Simulation summary

1. Pt6Ni5Zr (No. 65): r²SCAN total magnetic moment 5.12 μB/formula unit
2. Cr2MnNa2Se6 (No. 12): r²SCAN (remark: the magnetic order is undecided) total spin moment 9.00 μB per formula unit
3. lepidocrocite (iron oxyhydroxide) (No. 36): r2SCAN+U magnetic moment 0.00 μB/formula unit
4. Os11W4Gd4 (No. 166): r²SCAN net moment 27.29 μB/formula unit
5. ZnSBr2 (C2): r²SCAN magnetic moment per formula unit 0.00 μB
6. AlNiF6 (No. 148): PBEsol (remark: other calculations of this phase find no net moment) magnetic moment 1.00 μB/formula unit
7. Ga2CuAgO4 (No. 187): r²SCAN total spin moment 0.00 μB/formula unit
8. Nb3C2 (No. 70): r²SCAN magnetic moment per formula unit 0.00 μB
9. ThCe3K4S8 (No. 166): r2SCAN+rVV10 total spin moment 3.70 μB per formula unit
10. TlTbSe2 (No. 166): HSE06 (remark: other calculations of this phase find no net moment) total spin moment per formula unit 6.0 μB
11. Sn2Ir2Ce (No. 129): r²SCAN magnetic moment 0.00 μB/formula unit
12. Nb4MnBaO8 (No. 83): r²SCAN (remark: the magnetic order is undecided) magnetic moment per formula unit 0.00 μB
13. V3BaO6 (No. 71): r²SCAN (remark: the magnetic order is undecided) magnetic moment 4.0 μB/formula unit
14. NiBaTe3 (No. 221): r²SCAN (remark: the magnetic order is undecided) total magnetic moment per formula unit 0.00 μB
15. FeGe16Si6O48P (No. 5): r²SCAN (remark: the magnetic order is undecided) net magnetisation 5.00 μB per formula unit
16. Ni3Rh (No. 139): PBEsol net magnetic moment 2.68 μB/formula unit
17. Na2PdCl6 (P-31m): vdW-DF-cx total magnetic moment per formula unit 0.00 μB
18. Ni7Nb2 (No. 12): r²SCAN total spin moment 0.00 μB per formula unit
19. Bi3FeRh4La2 (No. 115): PBEsol (remark: not the ground state) net magnetisation 3.02 μB per formula unit
20. TmB12C2 (No. 71): r²SCAN (remark: 4f moments left out) total spin moment 0.00 μB/formula unit
21. IrFeBaO6 (No. 149): r2SCAN+U net moment 0.00 μB/formula unit
22. Al5Ni29P5 (No. 99): r²SCAN (remark: the magnetic order is undecided) magnetic moment 4.04 μB per formula unit
23. Pd2Pt3Fe4 (No. 12): r2SCAN+rVV10 magnetic moment 14.60 μB per formula unit
24. MgHfO3 (magnesium hafnate) (No. 161): r2SCAN+U total magnetic moment 0.00 μB per formula unit
25. Ni2MgSi2 (No. 139): r²SCAN magnetic moment per formula unit 0.00 μB
26. Ta6U2O19 (No. 63): r2SCAN+U total spin moment per formula unit 4.00 μB
27. MnVCl5 (C2/m): r2SCANh total spin moment 7.0 μB/formula unit
28. InPt2Pr2 (No. 127): r²SCAN (remark: 4f moments left out) total magnetic moment per formula unit 0.00 μB
29. Fe3O4 (iron(II,III) oxide) (No. 11): r2SCAN+U net moment per formula unit 0.00 μB
30. Co2Fe7Zr2Hf (No. 5): r²SCAN (remark: another spin order may be lower) net moment 17.51 μB/formula unit
31. Ni6CoW (No. 69): HSE06 (remark: other calculations of this phase find no net moment) net magnetic moment 4.83 μB/formula unit
32. Tl3Ag3P2 (No. 166): r2SCAN+rVV10 net moment 0.00 μB/formula unit